Calculations on Hf5Sn3 (#193) with PET-MAD (a learned potential that was trained on r²SCAN), at its own relaxed structure and not DFT's yield an energy of formation of -0.4 eV per atom.
With DFT-r2SCAN, we obtain for Sr2MgGa3Al4 (#115) an energy of formation of -0.4 eV per atom.